* hexagonal Na3Ca3GaP4 (P63mc), temperature: 600 K: DFT-r2SCAN median free path (heat carriers) 14 nm, median speed (heat carriers) 3.0 km/s, median lifetime (heat carriers) 4.9 ps
* tetragonal ZnCd4Se5 (I-4): DFT-PBEsol (remark: doubtful) static dielectric constant 12.0
* Mg4GeSi (R-3m): DFT-r2SCAN formation energy -0.28 eV per atom
* francisite-type BiCu3O2(SeO3)2Br: r²SCAN+rVV10 volume 14.7 Å³ per atom
* trigonal KLiCeBr6 (P-31c): r²SCAN+rVV10 quadrupole coupling size (Li) 0.0084 MHz, highest NQR line (Li) 0.0042 MHz, field gradient Vzz (Ce) -0.176 ×10²¹ V/m², field gradient's asymmetry (Ce) 0.00, field gradient Vzz (Br) 7.82 ×10²¹ V/m², field gradient's asymmetry (Br) 0.59
* hexagonal La3CoWO6S3 (P63/m): DFT-r2SCAN shear modulus 58.2 GPa, Young's modulus 149 GPa, Poisson ratio 0.28, density 6.69 g/cm³, hydrostatic bulk modulus 115 GPa, universal anisotropy index 0.11
* monoclinic Ba3Sr3Pb2SbGe3 (C2): rev-vdW-DF2 formation energy -0.63 eV per atom
* orthorhombic TiNb6In (Amm2), at 4.5 GPa: DFT-r2SCAN lattice constant a 3.344 Å, lattice constant b 9.214 Å, lattice constant c 9.230 Å, density 8.409 g/cm³, mean distance to the nearest neighbour 2.796 Å, shortest distance from Ti to its first shell of neighbours 2.743 Å